DFT results

crystal; space group; theory; result
CeYTe₃; Cmcm, No. 63; r2SCAN+rVV10; electron effective mass m* 0.59 m0
Mg₃Ga₄Al₇; C2/m, No. 12; r²SCAN; "Ga 4s contribution to N(EF) in states per eV per Ga atom 0.068; Ga 4p contribution to N(EF) in states per eV per Ga atom 0.27; Al 3p contribution to N(EF) in states per eV per Al atom 0.21"